DFT results

Formula & Symmetry & Theory & Result \\
\hline
Tm2Co12As7 & P-6 & PBE & cell volume 279.7 Å³; number of atoms in the cell 21; volume per atom 13.32 Å³ \\
SnHfPb2O6 & P4/mmm & PBEsol & unit cell volume (10 atoms) 136.8 Å³ \\
TaNi2Ga & Fm-3m & r2SCAN+rVV10 & volume of the conventional unit cell 205.9 Å³; number of atoms in the cell 16; volume per atom 12.87 Å³ \\
NiPd5 & P-62m & EAM (force field) & cell volume V 86.07 Å³; number of atoms in the cell 6 \\